| Compound | Space group | Theory | Result |
|---|---|---|---|
| MnCaF6 | C2/m | PBEsol | unit cell volume (Z = 2) 246.8 Å³ |
| BaLuYSn2Se | I-4m2 | r2SCAN+rVV10 | unit cell volume (24 atoms) 699.4 Å³; volume per atom 29.14 Å³ |
| BaLaAu4 | P6/mmm | r2SCAN | unit cell volume 159.2 Å³; number of atoms in the cell 6 |
| SnCd3O | Pm-3m | SevenNet-0 (machine-learned potential) | unit cell volume 105.2 Å³; number of formula units Z 1 |
| PbGe7Te8 | R3m | r2SCAN+rVV10 | unit cell volume (hexagonal axes, 48 atoms) 1346 Å³ |
| BiGaNb6 | Pm-3 | vdW-DF3-opt1 | unit cell volume (8 atoms) 143.6 Å³; volume per atom 17.95 Å³ |
| Co4MoNb | F-43m | MACE-MPA-0 (machine-learned potential) | unit cell volume 297.6 Å³; number of atoms in the cell 24 |
| FeS | Pnma | PBE | unit cell volume (Z = 4) 96.59 Å³ |
| Ba2ScO4 | I4/mmm | TM | unit cell volume (14 atoms) 231.4 Å³; volume per atom 16.53 Å³ |
| KAg2NbSe4 | Ama2 | r2SCAN+rVV10 | unit cell volume 927.7 Å³; number of formula units Z 4 |
| Ge3Si | R3m | r2SCAN | unit cell volume (hexagonal axes) 265.6 Å³; number of atoms in the cell 12 |
| IrCo4Ni | C2 | MACE-MPA-0 (machine-learned potential) | unit cell volume 140.5 Å³; number of atoms in the cell 12; volume per atom 11.71 Å³ |
| In2Cu4Ni5Sb | P3m1 | r2SCAN | unit cell volume (Z = 1) 159.0 Å³ |
| Ta6MoW4Ir | Imm2 | HISS | unit cell volume (24 atoms) 395.5 Å³; volume per atom 16.48 Å³ |
| RbCs3Br4F4 | Amm2 | r2SCAN | unit cell volume (24 atoms) 718.9 Å³ |
| Al2Ru | Cmcm | LDA | unit cell volume 160.9 Å³; number of atoms in the cell 12 |
| MAX-phase V2CGe | - | r2SCAN | unit cell volume (Z = 2) 93.91 Å³ |
| AlAgNi2 | Fmmm | LDA | unit cell volume 196.0 Å³; number of formula units Z 4 |
| TiSnO4 | I-4m2 | AM05 | unit cell volume (Z = 2) 152.9 Å³ |
| CdK6P2Te | R-3m | r2SCAN | unit cell volume (hexagonal axes, 30 atoms) 1164 Å³ |
| AlCoIrTi | F-43m | PBEsol | unit cell volume (Z = 4) 210.8 Å³; volume per atom 13.17 Å³ |
| TaRuGe | P-6m2 | LDA | unit cell volume (3 atoms) 44.46 Å³ |
| BaH2 | Pnma | r2SCAN | unit cell volume (Z = 4) 222.1 Å³ |
| C16H14CoN2O5 | P-1 | r2SCAN+rVV10 | unit cell volume 707.6 Å³; number of formula units Z 2 |